Simulation summary

Calculations on Zn₄N₂HF in F222 with GGA-PBEsol (remark: doubtful: it relaxed to a cell whose proportions differ from the given one's by over 8%) yield a unit cell volume (Z = 4) of 340.0 Å³.
With GGA-PBEsol, we obtain for the La-Pd-Cu compound LaPd₄Cu in Cmmm a unit cell volume of 207.8 Å³ and a number of formula units Z of 2.
Calculations on KNa2ErI6 in C2 with r2SCAN+rVV10 yield a unit cell volume (Z = 2) of 786.0 Å³.
Calculations on CaFeOSe in Cmc2₁ with r²SCAN yield a unit cell volume (16 atoms) of 300.6 Å³.
With r²SCAN, we obtain for Ge-fresnoite (Ba₂TiGe₂O₈) in P4bm a unit cell volume of 411.8 Å³ and a number of formula units Z of 2.
Calculations on CuGa₃As₂Te₂ in P-4m2 with HSE06+D3 yield a unit cell volume of 192.6 Å³, a number of formula units Z of 1 and a volume per atom of 24.07 Å³.
With rMS-RPBEl, we obtain for silver indium tin antimonide (Ag₄InSnSb₂) in P-4m2 a unit cell volume (Z = 1) of 173.2 Å³.
Calculations on Ruddlesden-Popper Sr₂MoO₄ with GGA-PBEsol yield a unit cell volume (Z = 2) of 193.3 Å³.